Simulation summary

At the r2SCAN+rVV10 level, Ga2AsP(100) [zincblende (110)] deposited on Si(110) shows an interfacial work of separation of 2.80 J/m2, a minimum distance across the interface of 2.28 Å and an interfacial dipole step Δ_dip of -0.19 eV. At the r2SCAN+rVV10 level, RbDyO2(0001) deposited on Te4O9(0001) shows an interfacial work of separation of 0.54 J/m2, a minimum interfacial distance of 2.75 Å and an interface dipole (ID) of -3.21 eV. According to r2SCAN+rVV10, P63/mmc MoTe2(0001) on F-43m BeS(110), fit 3 has an interfacial work of separation of 0.241 J/m2, a minimum interfacial distance of 3.60 Å and an interface dipole (ID) of -0.00140 eV. According to r2SCAN+rVV10, Pb(111)/fluorite-type CoSi2(110) has an interfacial work of separation of 1.52 J/m2, an effective work of adhesion min(W_sep, 2γ_metal) of 0.93 J/m2, a contact angle (CA) of 0 ° and an equilibrium interface separation deq of 2.25 Å. According to r2SCAN+rVV10, Tl(0001) on TiSi2(001) (C49 structure) has an interfacial work of separation of 1.18 J/m2, an effective work of adhesion min(W_sep, 2γ_metal) of 0.94 J/m2, a contact angle (CA) of 0 ° and an equilibrium interface separation deq of 2.51 Å. At the r2SCAN+rVV10 level, Fm-3m YN(100) on Fm-3m ScN(100) shows an interfacial work of separation of 0.797 J/m2, a minimum interfacial distance of 2.44 Å and an interface dipole (ID) of -0.0798 eV. According to r2SCAN+rVV10, NaInSe2(11-20) deposited on MoSe2(0001), fit 2 has an interfacial work of separation of 0.293 J/m2, a minimum interfacial distance of 3.41 Å and an interface dipole (ID) of -0.0849 eV. According to r2SCAN+rVV10, Cs2ZrCl6(111) deposited on cubic ZrO2(111) has an interfacial work of separation of 0.365 J/m2, a minimum interfacial distance of 3.27 Å and an interface dipole (ID) of -0.736 eV.